Calculations on RhV₃O₉ [C2/c] with DFT (r2SCAN) yield an incompressibility of 46 GPa.